| formula | method | remark | result |
|---|---|---|---|
| monolayer HfS2 on Al(100) | r2SCAN+rVV10 | - | rigid work of separation 0.407 J m-2; interfacial spacing 2.963 angstrom; contact work function 4.378 eV; vacuum-level shift ΔE_vac upon sheet adsorption 0.755 eV |
| 1L-SnS/TiS₂ | r2SCAN+rVV10 | - | rigid work of separation 0.406 J m-2; interfacial spacing 2.956 angstrom; contact work function 5.918 eV; vacuum-level shift ΔE_vac upon sheet adsorption -0.949 eV |
| 1L-antimonene/VS₂ | r2SCAN+rVV10 | - | rigid work of separation 0.308 J m-2; interfacial spacing 3.23 angstrom; contact work function 5.67 eV; vacuum-level shift ΔE_vac upon sheet adsorption -0.808 eV |
| 1L-WSe₂/Ag (110) | r2SCAN+rVV10 | - | rigid work of separation 0.703 J m-2; interfacial spacing 2.63 angstrom; contact work function 4.12 eV |
| 1L-WS₂/PdBi₂ | r2SCAN+rVV10 | - | rigid work of separation 0.348 J m-2; interfacial spacing 3.466 angstrom; contact work function 3.806 eV; vacuum-level shift ΔE_vac upon sheet adsorption 0.408 eV |
| 1L-WSSe (Se side down)/HfN (100) | r2SCAN+rVV10 | - | rigid work of separation 0.989 J m-2; interfacial spacing 2.974 angstrom; contact work function 2.236 eV; vacuum-level shift ΔE_vac upon sheet adsorption 2.139 eV |
| 1L-MoSe₂/TaS₂ | r2SCAN+rVV10 | - | rigid work of separation 0.367 J m-2; interfacial spacing 3.164 angstrom; contact work function 6.133 eV; vacuum-level shift ΔE_vac upon sheet adsorption -0.546 eV |
| monolayer GaS on Ru(0001) | r2SCAN+rVV10 | - | rigid work of separation 1.29 J m-2; interfacial spacing 2.24 angstrom; contact work function 5.15 eV; vacuum-level shift ΔE_vac upon sheet adsorption -0.695 eV |
| 1L-ZrSe₂/TaC (100) | r2SCAN+rVV10 | - | rigid work of separation 1.06 J m-2; interfacial spacing 2.80 angstrom; contact work function 3.71 eV; vacuum-level shift ΔE_vac upon sheet adsorption 1.29 eV |
| 1L-GeSe/HfTe₂ | r2SCAN+rVV10 | - | rigid work of separation 0.305 J m-2; interfacial spacing 3.44 angstrom; contact work function 4.87 eV; vacuum-level shift ΔE_vac upon sheet adsorption 0.00844 eV |
| 1L-MoTe₂/Co (0001) | r2SCAN+rVV10 | - | rigid work of separation 1.212 J m-2; interfacial spacing 2.498 angstrom; contact work function 5.151 eV; vacuum-level shift ΔE_vac upon sheet adsorption -0.883 eV |
| 1L-ZrS₃/Ti (112̄0) | r2SCAN+rVV10 | the sheet didn't stay whole | rigid work of separation 6.389 J m-2; interfacial spacing 1.529 angstrom; contact work function 3.299 eV; vacuum-level shift ΔE_vac upon sheet adsorption 1.299 eV |
| 1L-h-BN/Au (111) | r2SCAN+rVV10 | - | rigid work of separation 0.437 J m-2; interfacial spacing 3.321 angstrom; contact work function 5.290 eV; vacuum-level shift ΔE_vac upon sheet adsorption -0.725 eV |
| 1L-InSe/TiN (110) | r2SCAN+rVV10 | the sheet didn't stay whole | rigid work of separation 2.22 J m-2; interfacial spacing 2.42 angstrom; contact work function 3.07 eV; vacuum-level shift ΔE_vac upon sheet adsorption 1.72 eV |
| monolayer α-In2Se3 (octahedral In down) on Sb(01-12) | r2SCAN+rVV10 | - | rigid work of separation 0.357 J m-2; interfacial spacing 3.34 angstrom; contact work function 4.29 eV; vacuum-level shift ΔE_vac upon sheet adsorption -0.463 eV |
| 1L-WS₂/VSe₂ | r2SCAN+rVV10 | - | rigid work of separation 0.296 J m-2; interfacial spacing 3.41 angstrom; contact work function 5.22 eV; vacuum-level shift ΔE_vac upon sheet adsorption -0.0769 eV |
| 1L-GeSe/RuO₂ (110) | r2SCAN+rVV10 | the sheet didn't stay whole | rigid work of separation 1.995 J m-2; interfacial spacing 1.724 angstrom; contact work function 5.498 eV; vacuum-level shift ΔE_vac upon sheet adsorption -1.007 eV |
| 1L-HfSe₂/TaS₂ | r2SCAN+rVV10 | - | rigid work of separation 0.267 J m-2; interfacial spacing 3.328 angstrom; contact work function 6.121 eV; vacuum-level shift ΔE_vac upon sheet adsorption -0.245 eV |
| 1L-MoS₂/NbS₂ | r2SCAN+rVV10 | - | rigid work of separation 0.309 J m-2; interfacial spacing 3.27 angstrom; contact work function 6.30 eV; vacuum-level shift ΔE_vac upon sheet adsorption -0.347 eV |
| 1L-PtSe₂/Td-MoTe₂ | r2SCAN+rVV10 | - | rigid work of separation 0.261 J m-2; interfacial spacing 3.39 angstrom; contact work function 4.78 eV; vacuum-level shift ΔE_vac upon sheet adsorption 0.167 eV |
| 1L-SnSe/Pd (110) | r2SCAN+rVV10 | the sheet didn't stay whole | rigid work of separation 3.339 J m-2; interfacial spacing 1.364 angstrom; contact work function 4.874 eV; vacuum-level shift ΔE_vac upon sheet adsorption -0.472 eV |
| 1L-PdSe₂/Zr (0001) | r2SCAN+rVV10 | the sheet didn't stay whole | rigid work of separation 5.391 J m-2; interfacial spacing 1.918 angstrom; contact work function 4.343 eV; vacuum-level shift ΔE_vac upon sheet adsorption 1.014 eV |
| 1L-phosphorene/Al (111) | r2SCAN+rVV10 | - | rigid work of separation 0.691 J m-2; interfacial spacing 2.697 angstrom; contact work function 4.086 eV |
| monolayer Bi2Te3 on Sn(100) | r2SCAN+rVV10 | - | rigid work of separation 0.408 J m-2; interfacial spacing 3.23 angstrom; contact work function 4.22 eV; vacuum-level shift ΔE_vac upon sheet adsorption 0.184 eV |